DFT results

Crystal, Symmetry, Functional, Result
InSiP, R3m, r2SCAN, lowest q = 0 optical phonon frequency ν_opt (minus sign if imaginary) 50.71 1/cm; directionally averaged linear coefficient of thermal expansion (CTE) at 300 K 4.648 ×10⁻⁶ K⁻¹; linear thermal expansion coefficient perpendicular to the c axis at 300 K 4.704 ×10⁻⁶ K⁻¹; linear thermal expansion coefficient parallel to the c axis at 300 K 4.535 ×10⁻⁶ K⁻¹; Grüneisen parameter at 300 K 0.677; constant-pressure heat capacity at 300 K 65.40 J/(mol K)
Ni₃Ga₂Ge (nickel gallium germanide), "P6̄m2, hexagonal", "PET-MAD, harmonic, at constant volume, on a structure that the potential relaxed and DFT didn't", MLIP harmonic CV(298 K) 140.4 J/(mol K)